## MgZn2O3 (Cm)
rigid-ion Morse (force field) results
unit-cell volume: 282.5 Å³
number of atoms in the cell: 24

## TaV3Fe4P4 (Pm)
PET-OMat-S (machine-learned potential) results
unit cell volume (12 atoms): 141.5 Å³

## VPd5 (Cmmm)
PET-OMat-S (machine-learned potential) results
unit cell volume (12 atoms): 178.5 Å³

## ZrSnSe3Te (P3m1)
rVV10 results
cell volume V: 169.5 Å³
number of atoms in the cell: 6

## Cs2OsZnC6N6 (Fm-3m)
DFT (PBEsol) results
unit cell volume: 1180 Å³
number of atoms in the cell: 64

## ordered Si0.5Ge0.5 (R3m)
DFT (PBE) results
cell volume V (hexagonal axes, 24 atoms): 530.0 Å³

## Ti4MnAu3 (P4/mmm)
MACE-MPA-0 (machine-learned potential) results
cell volume V (Z = 1): 129.6 Å³

## C5H6CoO4 (P2/c)
r2SCAN+rVV10 results
cell volume V: 583.0 Å³
number of formula units Z: 4

## MgHfSiO5 (Cc)
vdW-DF-C09 results
unit cell volume (32 atoms): 387.4 Å³
volume per atom: 12.11 Å³

## YAuO2 (R-3m)
r2SCAN+rVV10 results
cell volume (hexagonal axes): 195.7 Å³
number of atoms in the cell: 12

## HfZrV2S8 (C2/m)
PBE+D3(BJ) results
unit cell volume: 451.1 Å³
number of formula units Z: 2

## Sr2Lu2O5 (P4/mmm)
WC results
unit cell volume: 141.7 Å³
number of atoms in the cell: 9
volume per atom: 15.74 Å³